* In2 N5 Sc2 Y1 [Cm]: r2SCAN volume of the unit cell 251.0 Å³, number of formula units Z 2
* Al4 F15 Rh1 [R-3c]: r2SCAN cell volume V (hexagonal axes, Z = 6) 1300 Å³
* sodium lutetium sulfide (NaLuS2) [P-3m1]: r2SCAN unit cell volume 87.96 Å³, number of atoms in the cell 4, volume per atom 21.99 Å³
* As1 Ni5 Si1 [P4/mmm]: BEEF-vdW unit-cell volume (Z = 1) 84.83 Å³
* Au4 Eu1 Sn4 Sr1 [P4mm]: PET-OMat-S (machine-learned potential) cell volume V (Z = 1) 258.0 Å³, volume per atom 25.80 Å³
* AuZn5 [P21/m]: r2SCAN unit-cell volume (12 atoms) 178.6 Å³
* As1 Rh1 S1 [Pmn2_1]: PET-MAD-S 1.6 (machine-learned potential) unit-cell volume 101.0 Å³, number of atoms in the cell 6
* Cd4ZnS3Se2 [Cm]: PET-MAD-S 1.6 (machine-learned potential) volume of the unit cell (20 atoms) 506.6 Å³, volume per atom 25.33 Å³
* Ni1 Sn1 [P6/mmm]: r2SCAN cell volume V (6 atoms) 102.4 Å³
* N4 Ta1 Tb1 Ti1 [P2_1/c]: r2SCAN unit-cell volume (56 atoms) 646.2 Å³
* Ag1 Ga1 O4 Si1 [I-4]: r2SCAN cell volume (Z = 2) 195.4 Å³
* Ba1 Pb1 Pd1 Si2 [I4mm]: rSCAN unit cell volume 234.2 Å³, number of formula units Z 2